- B2C2Ca (I4/mcm), (100) surface, film thickness 10.7 Å: GAM surface electron affinity χ 3.59 eV
- Mg-Au-In compound Mg5Au4In (P4/mmm): DFT (r2SCAN) single-crystal elastic constant C11 99.5 GPa, single-crystal elastic constant C12 64.6 GPa, single-crystal elastic constant C13 64.8 GPa, single-crystal elastic constant C33 85.8 GPa, single-crystal elastic constant C44 34.1 GPa, single-crystal elastic constant C66 49.1 GPa
- Sc-Hf-Cu compound Sc2HfCu3 (Cmmm): DFT (r2SCAN) B0 108 GPa
- silver fluoride Ag3F5 (C2/m): hybrid DFT (HSE06) computed smallest direct gap 0.18 eV
- Tm-Ni-Sn compound Tm2Ni2Sn (P4/mbm), (110) surface, top layer Ni, then Tm2Ni2: DFT (r2SCAN) electron work function 4.01 eV
- palladium gold telluride Pd6AuTe (Fm-3m): DFT (r2SCAN) interband ε2 at 3 eV 14, interband ε2 at 5 eV 4.7
- strontium gadolinium oxide SrGd2O4 (Pnma): DFT (r2SCAN) Vzz at the Sr nucleus 2.37 ×10²¹ V/m², strontium electric field gradient (EFG) asymmetry parameter 0.05, absolute value of the nuclear quadrupole coupling constant of strontium 17.5 MHz, highest ν_NQR(Sr) 2.91 MHz
- thallium vanadium fluoride Tl2VF5 (C2/c): hybrid DFT (HSE06) maximum absolute local magnetic moment on V (atomic-sphere integration) 1.53 Bohr magnetons
- lithium gold hydride LiAuH2 (R-3m): hybrid DFT (HSE06) average volume per atom 10.8 Å³/atom
- Ti-Pt compound TiPt7 (I4/mmm): DFT (r2SCAN) computed bandgap 0.00 eV
- S2SeSn2Te (P3m1): DFT (PBEsol) (remark: doubtful: it includes the strain energy of another functional's geometry) ΔHf -0.25 eV/atom
- AgBSe2 (I-42d): hybrid DFT (HSE06) computed bandgap 2.62 eV